Within r2SCAN meta-GGA, orthorhombic Sc3Zr2In (Pmc21) is found to have a conventional cell volume of 281.9 Å³, a number of atoms in the cell of 12 and a volume per atom of 23.49 Å³. C5H13Cl3N2Cd (P21) was studied in HSE06+D3, where its conventional cell volume (Z = 2) equals 550.0 Å³. Within DFT (PBEsol), rhombohedral sodium titanium disulfide (R-3m) is found to have a conventional cell volume (hexagonal axes) of 210.1 Å³, a number of formula units Z of 3 and a volume per atom of 17.51 Å³. Within r2SCAN meta-GGA, cubic KPb3Se4 (Pm-3m) is found to have a conventional cell volume of 232.4 Å³ and a number of atoms in the cell of 8. rhombohedral NaSbSeTe (R3m) was studied in HSE06 hybrid DFT, where its conventional cell volume (hexagonal axes, Z = 3) equals 342.1 Å³ and its volume per atom equals 28.51 Å³. cubic Y2PdAl (Fm-3m) was studied in r2SCAN meta-GGA, where its conventional cell volume equals 365.6 Å³ and its number of formula units Z equals 4. dyscrasite (Ag3Sb) (Pmm2) was studied in r2SCAN meta-GGA, where its conventional cell volume equals 78.82 Å³, its number of atoms in the cell equals 4 and its volume per atom equals 19.70 Å³. trigonal LiLaTe2 (P3m1) was studied in r2SCAN meta-GGA, where its conventional cell volume (4 atoms) equals 140.2 Å³. Within PET-OMat-S (machine-learned potential), orthorhombic PtNiGe (Pmmn) is found to have a conventional cell volume of 85.37 Å³ and a number of formula units Z of 2. Within r2SCAN meta-GGA, inverse Heusler Mn2CoSi (F-43m) (remark: doubtful) is found to have a conventional cell volume of 179.1 Å³ and a number of atoms in the cell of 16. trigonal Hf2Si4C3Ge3 (P3m1) was studied in DFT (PBEsol), where its conventional cell volume equals 207.5 Å³ and its number of formula units Z equals 1. Within r2SCAN meta-GGA, orthorhombic Ti2SiGe (Pmmm) is found to have a conventional cell volume of 61.25 Å³, a number of atoms in the cell of 4 and a volume per atom of 15.31 Å³. RbTe4 (P21/c) was studied in r2SCAN+rVV10, where its conventional cell volume equals 796.8 Å³ and its number of formula units Z equals 4. Within r2SCAN meta-GGA, orthorhombic LaRu2B2 (Fddd) is found to have a conventional cell volume (40 atoms) of 604.8 Å³ and a volume per atom of 15.12 Å³. Within r2SCAN+rVV10, tetragonal CdBeTe2 (I-42d) is found to have a conventional cell volume (16 atoms) of 444.0 Å³. Within PET-OMAD-S (machine-learned potential), trigonal Nb4IrRhAl6 (P-3m1) is found to have a conventional cell volume of 183.1 Å³ and a number of atoms in the cell of 12. monoclinic Th3B2C3 (P2/m) was studied in r2SCAN+rVV10, where its conventional cell volume (Z = 1) equals 128.2 Å³. Within r2SCAN meta-GGA, D022 tantalum trialuminide is found to have a conventional cell volume (Z = 2) of 125.0 Å³. Within PET-OMat-S (machine-learned potential), orthorhombic Cu9AlIn2 (Immm) is found to have a conventional cell volume (24 atoms) of 327.1 Å³ and a volume per atom of 13.63 Å³. cubic La2Y2Rh3 (I213) was studied in r2SCAN meta-GGA, where its conventional cell volume (28 atoms) equals 680.4 Å³ and its volume per atom equals 24.30 Å³. Within DFT (PBEsol), tetragonal ZrWSe4 (P4/mmm) is found to have a conventional cell volume of 125.7 Å³ and a number of formula units Z of 1. graphite (C) (P63/mmc) was studied in MS2, where its conventional cell volume (4 atoms) equals 37.48 Å³ and its volume per atom equals 9.370 Å³. Within r2SCAN meta-GGA, Zr6In3C2As (Cm) is found to have a conventional cell volume of 476.3 Å³ and a number of formula units Z of 2. Within r2SCAN meta-GGA, cubic lead(II) zirconate (Pm-3m) is found to have a conventional cell volume (Z = 1) of 71.97 Å³.